When TlHfS2Cl [P21/m] is calculated with r2SCAN+SOC, the cell volume V (Z = 2) is 265.5 Å³.

When Hg2Ga3AlIn2 [Immm] is calculated with DFT-r2SCAN, the cell volume V is 354.2 Å³, the number of atoms in the cell is 16 and the volume per atom is 22.14 Å³.

When orthorhombic magnesium germanide (Mg₂Ge) [Pnma] is calculated with DFT-r2SCAN, the cell volume V is 237.9 Å³, the number of atoms in the cell is 12 and the volume per atom is 19.83 Å³.

When monoclinic TlAc₃O₃ [C2/m] is calculated with r2SCAN+rVV10, the cell volume V (Z = 4) is 698.6 Å³.

When rhombohedral LuFeO₃ [R-3c] is calculated with DFT-r2SCAN, the cell volume V (hexagonal axes) is 334.2 Å³ and the number of formula units Z is 6.

When orthorhombic PSCl [Cmce] is calculated with r2SCAN+D4, the cell volume V (Z = 8) is 687.4 Å³ and the volume per atom is 28.64 Å³.

We ran DFT-PBE on monoclinic tungsten diphosphide (WP₂) [C2/m] and found that its cell volume V (12 atoms) is 178.2 Å³.

When rhombohedral Ba₈RhAu₄ [R-3m] is calculated with DFT-r2SCAN, the cell volume V (hexagonal axes, 39 atoms) is 1695 Å³.

We ran HSE06+D3 on trigonal IrTeF [P3m1] and found that its cell volume V is 56.69 Å³ and its number of atoms in the cell is 3.

When rhombohedral Sc₂SnTe [R-3m] is calculated with r2SCAN+rVV10, the cell volume V (hexagonal axes, 12 atoms) is 305.4 Å³.

When orthorhombic MgZnGeO₄ [Cmc2₁] is calculated with rigid-ion Morse (force field), the cell volume V (Z = 4) is 269.0 Å³.

When cubic Ba₄Pt [Pm-3m] is calculated with DFT-r2SCAN, the cell volume V is 259.1 Å³ and the number of atoms in the cell is 5.

When La6InSe5 [C2/m] is calculated with r2SCAN+rVV10, the cell volume V is 705.1 Å³ and the number of formula units Z is 2.

When ZrSSe [P3m1] is calculated with PBE+D3(BJ), the cell volume V (Z = 1) is 68.84 Å³.

We ran r2SCAN+rVV10 on FeNi2Bi [C2/m] and found that its cell volume V (160 atoms) is 2718 Å³.

We ran AM05 on rhombohedral NaLiTaNbO₆ [R3] and found that its cell volume V (hexagonal axes) is 343.2 Å³ and its number of formula units Z is 3.

When RbTiSe2 [C2/c] is calculated with r2SCAN+rVV10, the cell volume V (Z = 4) is 506.7 Å³.

When orthorhombic lithium thioindate (LiInS₂) [Pmc2₁] is calculated with DFT-PBEsol, the cell volume V (Z = 2) is 179.2 Å³ and the volume per atom is 22.40 Å³.

We ran r2SCAN+D3(BJ) on C5P4 [R3c] and found that its cell volume V (hexagonal axes) is 1166 Å³ and its number of atoms in the cell is 54.

We ran r2SCAN+rVV10 on monoclinic Rb₂Cd₂O₃ [P2₁/c] and found that its cell volume V (Z = 2) is 266.8 Å³.

We ran DFT-r2SCAN on Ca3CdNb2O9 [P-3m1] and found that its cell volume V is 207.4 Å³ and its number of formula units Z is 1.

When LuAlSn [P-6m2] is calculated with DFT-PBEsol, the cell volume V (3 atoms) is 64.97 Å³.

When rhombohedral CSi₇ [R3m] is calculated with PET-OMat-S (machine-learned potential), the cell volume V (hexagonal axes) is 427.5 Å³, the number of formula units Z is 3 and the volume per atom is 17.81 Å³.

When hexagonal TaCu₃ [P6₃/mmc] is calculated with LAK, the cell volume V (8 atoms) is 110.6 Å³.

When tetragonal strontium carbide (SrC₂) [P4₂/mnm] is calculated with vdW-DF3-opt1, the cell volume V (6 atoms) is 119.7 Å³.

When rhombohedral Y₃AlTe₆ [R-3] is calculated with DFT-HSE06, the cell volume V (hexagonal axes, 30 atoms) is 973.1 Å³.

When orthorhombic TiNbSi₂ [Pmmm] is calculated with DFT-PBE, the cell volume V (Z = 1) is 61.31 Å³.

When Cs2TlAlF6 [Fm-3m] is calculated with DFT-r2SCAN, the cell volume V is 739.6 Å³ and the number of atoms in the cell is 40.

When ZrTiSi4 [Amm2] is calculated with TM, the cell volume V is 181.3 Å³ and the number of formula units Z is 2.

When tetragonal SrLa₅In₄ [P4/mmm] is calculated with DFT-PBEsol, the cell volume V is 323.7 Å³ and the number of formula units Z is 1.

When tetragonal Ba₂CoFeO₆ [I4/mmm] is calculated with r2SCAN+U, the cell volume V is 254.6 Å³ and the number of atoms in the cell is 20.

We ran DFT-r2SCAN on TbRh2Si2 [I4/mmm] and found that its cell volume V is 162.7 Å³ and its number of formula units Z is 2.